AgTeAt (space group P41) / r2SCAN meta-GGA / volume of the unit cell 437.3 Å³ / number of formula units Z 4
CsCr(SeO4)2 (space group P-3) / r2SCAN meta-GGA / unit cell volume 196.1 Å³ / number of atoms in the cell 12
TiV4Ga (space group Cmmm) / r2SCAN meta-GGA / unit cell volume 174.2 Å³ / number of atoms in the cell 12
BaCu3O4 (space group Cmmm) / MACE-MPA-0 (machine-learned potential) / volume of the conventional unit cell 250.2 Å³ / number of formula units Z 2
Ga2AlNAs2 (space group P-3m1) / r2SCAN meta-GGA / unit cell volume (Z = 1) 92.52 Å³
Ta8GeSiSb4N2 (space group I422) / r2SCAN meta-GGA / unit cell volume 622.4 Å³ / number of formula units Z 2 / volume per atom 19.45 Å³
ScBiO4 (space group Cmmm) / r2SCAN meta-GGA / volume of the conventional unit cell (Z = 2) 155.7 Å³ / volume per atom 12.98 Å³
CuSiO3 (space group Pmma) / vdW-DF3-opt2 / conventional cell volume 116.3 Å³ / number of atoms in the cell 10
Zr6Tc5Au (space group Immm) / r2SCAN meta-GGA / volume of the unit cell (Z = 2) 430.3 Å³
Tl6SI4 (space group P4/mnc) / vdW-DF3-opt2 / volume of the conventional unit cell 805.9 Å³ / number of atoms in the cell 22
Hg2ZnSSe2 (space group P3m1) / r2SCAN+rVV10+SOC / volume of the unit cell 304.5 Å³ / number of formula units Z 2 / volume per atom 25.38 Å³
TaNb5B8 (space group C2) / HSE06 hybrid DFT / volume of the conventional unit cell 288.7 Å³ / number of atoms in the cell 28
MgCdZn2S4 (space group P3m1) / DFT (PBEsol) / conventional cell volume (8 atoms) 171.1 Å³
CsF3 (space group R-3m) / r2SCAN meta-GGA / conventional cell volume (hexagonal axes, 12 atoms) 231.2 Å³ / volume per atom 19.27 Å³
tetragonal double perovskite Sr2ZnWO6 / r2SCAN meta-GGA / unit-cell volume 249.6 Å³ / number of atoms in the cell 20
GeSi5C2 (space group R3m) / PET-OMat-S (machine-learned potential) / unit cell volume (hexagonal axes) 363.0 Å³ / number of formula units Z 3 / volume per atom 15.13 Å³
Ti3CoPt2Ge3 (space group R32) / DFT (PBEsol) / cell volume V (hexagonal axes, 27 atoms) 389.8 Å³
Ba5(BO3)3F (space group Pnma) / revPBE+D3 / unit cell volume (Z = 4) 1178 Å³
LiBa3Rh (space group P63/mmc) / r2SCAN+rVV10 / unit-cell volume 422.7 Å³ / number of atoms in the cell 10
CsYIn2I4Br2 (space group P1) / r2SCAN meta-GGA / cell volume (Z = 1) 467.1 Å³
Zr2V3Cr (space group R-3m) / r2SCAN meta-GGA / unit-cell volume (hexagonal axes, Z = 3) 289.7 Å³ / volume per atom 16.10 Å³
Ac2O3 (space group P-3m1) / r2SCAN meta-GGA / volume of the conventional unit cell 91.70 Å³ / number of formula units Z 1
Cs3Li2Br3Cl2 (space group I4/mmm) / r2SCAN+rVV10 / unit-cell volume 667.8 Å³ / number of formula units Z 2 / volume per atom 33.39 Å³
Mo3Pt (space group Pm-3m) / PET-OMat-S (machine-learned potential) / volume of the unit cell (Z = 1) 62.25 Å³ / volume per atom 15.56 Å³
BaMg2AgIn (space group I4mm) / HISS+SOC / volume of the unit cell (Z = 2) 289.3 Å³
ZnAlAsSe (space group R3m) / r2SCAN+rVV10 / cell volume (hexagonal axes, Z = 3) 270.4 Å³
Pd3PbBiS2 (space group R-3m) / r2SCAN meta-GGA / cell volume (hexagonal axes, Z = 3) 447.7 Å³ / volume per atom 21.32 Å³
Y2BeO4 (space group Pnma) / r2SCAN meta-GGA / volume of the conventional unit cell (28 atoms) 363.4 Å³
orthorhombic perovskite YbVO3 / r2SCAN meta-GGA / volume of the conventional unit cell 217.2 Å³ / number of atoms in the cell 20 / volume per atom 10.86 Å³
Cs16Ag7Nd8CuBr48 (space group Fm-3m) / HSEsol / unit cell volume (Z = 4) 11470 Å³
Mn4AuAl5 (space group P4/mmm) / PET-OMat-S (machine-learned potential) / cell volume V (Z = 1) 138.8 Å³
Sc2GaC (space group P63/mmc) / DFT (PBEsol) / unit cell volume 134.4 Å³ / number of atoms in the cell 8 / volume per atom 16.80 Å³